Calculated properties

rhombohedral dipotassium magnesium dicarbonate (space group R-3m) by DFT-r2SCAN → electron DOS effective mass 1.1 mₑ, electron effective density of states (Nc) at 300 K 3.1e+19 cm^-3, gap to the next-higher conduction band 0.58 eV, hole effective mass m_p* 2.0 mₑ, valence-band density-of-states effective mass 3.0 mₑ, N_V (300 K) 1.3e+20 cm^-3
rhombohedral lithium niobite (space group R3m) by DFT-HSE06 → electronic part of the relative permittivity (ε_el) 8.05, refractive index n 2.84, birefringence δ 1.322, reflectivity below the band gap 0.229, optical polarizability 6.45 Å³ per formula unit
Sr3Al3NbSi2O14 (space group P321), holes by HSE06 with spin–orbit coupling → absolute Seebeck coefficient S(T = 900 K) at doping level N = 1e+18 cm⁻³ 814 μV/K, absolute Seebeck coefficient S(T = 900 K) at doping level N = 1e+19 cm⁻³ 615 μV/K, absolute Seebeck coefficient S(T = 900 K) at doping level N = 1e+20 cm⁻³ 417 μV/K, absolute Seebeck coefficient S(T = 900 K) at doping level N = 1e+21 cm⁻³ 217 μV/K
rhombohedral lanthanum iron oxide by GW (G0W0 from r2SCAN) → calculated minimum direct band gap 3.03 eV, calculated band-gap energy (incl. SOC) 3.03 eV, QP weight at the VBM 0.70, quasiparticle weight at the conduction band minimum 0.65
SrAlOsO6 (space group P312) by r2SCAN shifted to the HSE06 gap → n_∞ 2.32, electronic part of the relative permittivity (ε_el) 5.40, index of refraction at 589 nm 2.29, static electronic birefringence 0.188, optical birefringence at 589 nm 0.458, direct absorption edge (α = 1 μm⁻¹) 1.59 eV
hexagonal Y3WO6(BO3) (space group P6_3) by DFT-r2SCAN → stiffness coefficient c11 213 GPa, stiffness coefficient c12 77.6 GPa, stiffness coefficient c13 77.9 GPa, stiffness coefficient c33 244 GPa, stiffness coefficient c44 57.8 GPa
tetragonal MnFePt2 (space group P4/mmm) by DFT-r2SCAN → site-projected magnetic moment of Pt 0.24 Bohr magnetons
SrMn2F6 (space group C2/m) by r2SCAN+U → volume per atom 15.8 Å3/atom
orthorhombic LaCu4Al (space group Cmmm) by DFT-r2SCAN → ε_2 at 3 eV excluding the intraband (Drude) term 9.9, ε_2 at 5 eV excluding the intraband (Drude) term 8.6
monoclinic TlGaCl6 (space group C2) by DFT (LDA) (remark: doubtful) → directionally averaged hole effective mass (harmonic mean) 1.479 mₑ
tetragonal La2CoInSn (space group P4/mmm) by DFT-r2SCAN → stiffness coefficient c11 94.5 GPa, stiffness coefficient c12 39.3 GPa, stiffness coefficient c13 32.0 GPa, stiffness coefficient c33 170 GPa, stiffness coefficient c44 33.4 GPa, stiffness coefficient c66 19.9 GPa
monoclinic K2UBr2Cl4 (space group C2/m) by r2SCAN+U → volume per atom 33.7 Å3/atom
Hf3SnO8 (space group P2) by r2SCAN+rVV10 → net magnetic moment μ 0.00 μB per atom
monoclinic BaTe2F10 (space group C2/c), native F interstitial (F_{i}), Δμ at the growth limit of lowest defect ΔH_f by r2SCAN+rVV10 with HSE06 band edges → defect formation energy of the 0 charge state for E_F at the valence band edge 0.68 eV, defect formation energy of the -1 charge state for E_F at the valence band edge 3.80 eV
tetragonal AgGaTe2(103) on tetragonal CuAlTe2(103), coincidence cell 2 by r2SCAN+rVV10 → ideal work of separation 1.22 J/m2, shortest interfacial contact distance 2.55 Å, interface dipole energy -0.05 eV
orthorhombic Ru5Si3 (space group Pbam) by DFT-r2SCAN → shear modulus 122 GPa, Young's modulus E 318 GPa, Poisson ratio 0.30, volumetric mass density 9.52 g/cm^3, B 263 GPa, A_U 0.29
monoclinic K2MoO3S (space group C2/m) by DFT-r2SCAN → c_v at 298 K 0.570 J/g·K
tetragonal Hf2CuIn (space group I4/mmm), (100) slab, 11.0 Å thick layer by DFT-PBEsol → electronic density of states near the Fermi level (within about 0.2 eV) 0.941 states/eV per atom
rhombohedral CsLuS2 (space group R-3m) by r2SCAN+rVV10 and r2SCAN → electron polaron coupling constant α 1.72, electron polaron binding energy 58 meV, polaron-renormalized electron effective mass 0.63 mₑ, Fröhlich coupling constant α for holes 2.22, hole polaron binding energy 75 meV, polaronic hole mass 1.3 mₑ
monoclinic Nb3NiSi3 (space group C2/m) by DFT-r2SCAN → electric field gradient V_zz at Ni 3.01 ×10²¹ V/m², nickel electric field gradient (EFG) asymmetry parameter 0.22, magnitude of the Ni quadrupole coupling constant 11.8 MHz, frequency of the uppermost Ni NQR line 5.94 MHz
InGaAl2S6 (space group C2/c) by DFT-r2SCAN → shear modulus 15.2 GPa, Young's modulus E 38.3 GPa, Poisson ratio 0.26, volumetric mass density 3.08 g/cm^3, B 22.9 GPa, A_U 2.8
monoclinic La3Ag4Sn2Ge2 (space group C2/m), Al incorporated on the Sn sublattice (Al_{Sn}), 1/6 substitution by DFT-PBEsol → unit-cell edge length a 8.477 Å, b 15.21 Å, lattice parameter c 4.592 Å, average distance from the impurity site to the 6 nearest atoms 2.700 Å, volumetric strain based on volume per atom -0.868 %
tetragonal YbMo2Al4 (space group I4/mmm) by DFT-r2SCAN → volume dependence of the magnetic moment, ∂ln m/∂ln V -0.03, B 134 GPa
rhombohedral Ta2CrFe3 (space group R-3m) by DFT-r2SCAN → volume dependence of the magnetic moment, ∂ln m/∂ln V 3.42, B 197 GPa